DFT results

monoclinic La₃ONSe₂ (C2/m, no. 12)
functional: r²SCAN
average net Bader charge per La atom: 1.91 e
average net Bader charge per O atom: -1.37 e
average net Bader charge per N atom: -1.70 e
average net Bader charge per Se atom: -1.33 e

monoclinic NbVO₄ (P2₁/c, no. 14)
functional: r2SCAN+U
average net Bader charge per Nb atom: 2.89 e
average net Bader charge per V atom: 1.98 e
average net Bader charge per O atom: -1.22 e

orthorhombic Sr₆In₅Ga (Cmmm, no. 65)
functional: r²SCAN
average net Bader charge per Sr atom: 1.28 e
average net Bader charge per In atom: -1.26 e
average net Bader charge per Ga atom: -1.33 e

KLi2CuI4 (I-42m)
functional: r2SCAN+rVV10
average net Bader charge per K atom: 0.83 e
average net Bader charge per Li atom: 0.90 e
average net Bader charge per Cu atom: 0.38 e
average net Bader charge per I atom: -0.75 e

triclinic C₁₄H₂₈Eu₂N₄O₂₄ (P-1, no. 2)
functional: r2SCAN+rVV10
average net Bader charge per N atom: -1.30 e
average net Bader charge per H atom: 0.56 e
average net Bader charge per Eu atom: 2.22 e
average net Bader charge per C atom: 1.09 e
average net Bader charge per O atom: -1.26 e

tetragonal Ba₅OSe₄ (I4, no. 79)
functional: r2SCAN+rVV10
average net Bader charge per Ba atom: 1.44 e
average net Bader charge per O atom: -1.48 e
average net Bader charge per Se atom: -1.42 e

tetragonal ErPt₂Si₂ (P4/nmm, no. 129)
functional: r²SCAN
average net Bader charge per Er atom: 1.75 e
average net Bader charge per Pt atom: -1.91 e
average net Bader charge per Si atom: 1.03 e

C14H20N2O2 (P21/c)
functional: r2SCAN+rVV10
average net Bader charge per C atom: 0.28 e
average net Bader charge per H atom: 0.03 e
average net Bader charge per O atom: -1.12 e
average net Bader charge per N atom: -1.16 e

monoclinic Ba₄IrAg (C2/c, no. 15)
functional: r²SCAN
average net Bader charge per Ba atom: 0.96 e
average net Bader charge per Ir atom: -2.24 e
average net Bader charge per Ag atom: -1.60 e

orthorhombic BaTaS₃ (Pnma, no. 62)
functional: r²SCAN
average net Bader charge per Ba atom: 1.54 e
average net Bader charge per Ta atom: 2.04 e
average net Bader charge per S atom: -1.19 e

Y2Mg3Cu (P63/mmc)
functional: r²SCAN
average net Bader charge per Y atom: 1.16 e
average net Bader charge per Cu atom: -3.05 e

monoclinic Cu₂PuCl₆ (P2₁/c, no. 14)
functional: r2SCAN+U+rVV10
average net Bader charge per Cu atom: 0.67 e
average net Bader charge per Pu atom: 2.19 e
average net Bader charge per Cl atom: -0.59 e

tetragonal Ba₈Sb₄OF₂ (I4/mmm, no. 139)
functional: r2SCAN+rVV10
average net Bader charge per Ba atom: 1.36 e
average net Bader charge per Sb atom: -1.90 e
average net Bader charge per O atom: -1.48 e
average net Bader charge per F atom: -0.89 e

monoclinic BaLaAg₂ (P2₁/m, no. 11)
functional: r²SCAN
average net Bader charge per Ba atom: 1.08 e
average net Bader charge per La atom: 1.26 e
average net Bader charge per Ag atom: -1.17 e

Ba3ThZr2O9 (P-3m1)
functional: r²SCAN
average net Bader charge per Ba atom: 1.59 e
average net Bader charge per Th atom: 2.67 e
average net Bader charge per Zr atom: 2.65 e
average net Bader charge per O atom: -1.41 e

monoclinic C₁₂H₁₄Cl₄CuF₂N₂ (P2₁/c, no. 14)
functional: r2SCAN+rVV10
average net Bader charge per N atom: -1.17 e
average net Bader charge per H atom: 0.27 e
average net Bader charge per Cu atom: 1.00 e
average net Bader charge per C atom: 0.13 e
average net Bader charge per Cl atom: -0.65 e
average net Bader charge per F atom: -0.69 e